DFT results

crystal & symmetry & method & remark & result \\
\hline
orthorhombic Zn$_{3}$Cs$_{2}$S$_{4}$ & Ibam, No. 72 & r2SCAN meta-GGA & - & unit-cell volume (Z = 4) 926.6 Å³ \\
Al3GaTeSe2S & Pm & r2SCAN+D3(BJ) & - & volume of the unit cell (8 atoms) 206.4 Å³ \\
hexagonal cadmium nitride (Cd$_{3}$N$_{2}$) & P6$_{3}$/mmc, No. 194 & r2SCAN+D3(BJ) & - & volume of the unit cell (Z = 2) 161.0 Å³ \\
triclinic Au$_{3}$Ag$_{5}$S$_{4}$ & P1, No. 1 & r2SCAN meta-GGA & - & unit-cell volume 271.8 Å³; number of atoms in the cell 12 \\
rock-salt YN & Fm-3m & r2SCAN meta-GGA & - & unit cell volume 117.3 Å³; number of formula units Z 4 \\
CaTi2F10 & C2/m & PBE0 & - & conventional cell volume (Z = 2) 432.6 Å³ \\
V3PdCu & I4mm & r2SCAN meta-GGA & - & unit cell volume 131.8 Å³; number of formula units Z 2 \\
Sc3RhGaAl2SnGe & Ima2 & PET-OMat-S (machine-learned potential) & - & cell volume V 674.1 Å³; number of atoms in the cell 36; volume per atom 18.73 Å³ \\
CrSnF4 & I41md & r2SCAN+U & - & volume of the unit cell (24 atoms) 375.1 Å³ \\
hexagonal NaGeSb & P6$_{3}$mc, No. 186 & DFT-LDA & - & cell volume V 158.9 Å³; number of formula units Z 2 \\
trigonal Ga$_{9}$Ni$_{7}$ & P$\bar{3}$1m, No. 162 & DFT (PBE) & - & cell volume V (Z = 1) 215.5 Å³; volume per atom 13.47 Å³ \\
Al4PAs2Sb & Pmm2 & GFN1-xTB (tight binding) & - & volume of the unit cell 178.1 Å³; number of formula units Z 1 \\
cubic ThPo$_{7}$O$_{16}$ & Fm$\bar{3}$m, No. 225 & r2SCAN meta-GGA & - & unit-cell volume 1309 Å³; number of formula units Z 4; volume per atom 13.64 Å³ \\
triclinic C$_{14}$H$_{4}$Br$_{6}$N$_{4}$ & P$\bar{1}$, No. 2 & r2SCAN+D3(BJ) & - & unit cell volume (Z = 1) 422.8 Å³ \\
monoclinic sodium metaborate (NaBO$_{2}$) & P2$_{1}$/c, No. 14 & SevenNet-l3i5 (machine-learned potential) & - & conventional cell volume 217.3 Å³; number of formula units Z 4 \\
ZrN2O6F2 & P-3m1 & vdW-DF3-opt2 & - & unit-cell volume (11 atoms) 130.5 Å³; volume per atom 11.86 Å³ \\
trigonal Sn$_{2}$TeS$_{6}$ & P$\bar{3}$1m, No. 162 & HSE06+D3 & - & volume of the unit cell 216.3 Å³; number of atoms in the cell 9; volume per atom 24.04 Å³ \\
orthorhombic InCd$_{2}$SbTe$_{2}$ & Imm2, No. 44 & r2SCAN meta-GGA & - & conventional cell volume (Z = 2) 424.4 Å³; volume per atom 35.37 Å³ \\
orthorhombic ZrSiC$_{2}$ & Pmn2$_{1}$, No. 31 & DFT (PBEsol) & - & unit cell volume (8 atoms) 91.91 Å³ \\
Fe8PtNi & P3m1 & PET-OMat-S (machine-learned potential) & - & unit cell volume (Z = 1) 115.7 Å³; volume per atom 11.57 Å³ \\
Ag3Cu3Sb2 & Pmm2 & DFT-LDA & - & cell volume V 130.9 Å³; number of formula units Z 1; volume per atom 16.36 Å³ \\
monoclinic CdZnCa$_{4}$As$_{4}$ & Cm, No. 8 & rev-vdW-DF2 & - & conventional cell volume 490.3 Å³; number of atoms in the cell 20 \\
MnPd4Ni3 & I4/mmm & DFT (PBEsol) & - & unit cell volume 206.7 Å³; number of formula units Z 2 \\
trigonal InB$_{2}$N$_{2}$P & P3m1, No. 156 & HSE06+D3(BJ) & doubtful: it relaxed to a cell whose proportions differ from the given one's by over 8% & unit cell volume (12 atoms) 137.0 Å³ \\